Mo2ZrTiSi4 [Pm, No. 6] | r2SCAN meta-GGA | density of states within about 0.2 eV of the Fermi level: 0.659 states/eV per atom
ZrMg2Ga [I4/mmm] | HSE06 hybrid DFT (remark: without LO-TO splitting) | highest zone-center phonon: 309 cm-1
MgS [P42/mnm] | r2SCAN meta-GGA | hole mass (in the ab plane): 1.4 m_e | hole mass (along c): 2.8 m_e
trigonal Rb2PtC2(11-20)/anti-K2NiF4-type Ca4P2O(101) heterojunction | r²SCAN+rVV10 with HSE06 band edges | valence offset (film less substrate): -0.0734 eV | conduction offset (film less substrate): -0.621 eV